manganese gallium oxide (space group No. 227), at T = 300 K | r²SCAN+U | frequency ω at which the normalized cumulative κ_L of 100 nm grains reaches 50% 95 cm⁻¹ | frequency ω at which the normalized cumulative κ_L of 100 nm grains reaches 90% 267 cm⁻¹
Ag2SSe2Te (space group No. 9) | r2SCAN meta-GGA (remark: signs depend on the cell's orientation) | second-order NLO tensor element d13 -286 pm/V | second-order NLO tensor element d33 182 pm/V | second-order NLO tensor element d31 98.6 pm/V | second-order NLO tensor element d32 46.7 pm/V | second-order NLO tensor element d11 32.5 pm/V | second-order NLO tensor element d12 -5.74 pm/V
AlIn3N3P (space group No. 156) | HSE06 hybrid DFT | volume 16.5 Å³ per atom
LiNbO3-type zinc metatitanate, point defect Va_O | r²SCAN with HSE06 band edges | ε(+2/0) − E_v 3.26 eV | E_c − ε(+2/0) 1.31 eV | acceptor ionization energy (0/−1) 4.38 eV | E_c − ε(0/−1) 0.18 eV